Calculated properties

compound, symmetry, system, theory, result
rhombohedral Ti2Fe3P2, R3m, at the lattice parameters of Ti2Ru3P2, PBEsol+U, "computed direct gap Eg,dir 1.069 eV"
trigonal MgZn5Se2Te4, P3m1, "under uniaxial strain of +2.25% in the [1-100] direction, other dimensions fixed", HSE, "computed direct gap Eg,dir 1.587 eV; strain energy Es 3.083 meV/atom; uniaxial tensile stress (negative in compression) 1.696 GPa"
tetragonal Mg5ZnO6, P4/mmm, "+3% (001) biaxial strain, out-of-plane dimension fixed", r²SCAN, "computed direct gap Eg,dir 4.116 eV"
monoclinic Ag2SiS3, P21/c, +3% [010] uniaxial strain, GW (G0W0@r2SCAN), "computed direct gap Eg,dir 2.627 eV"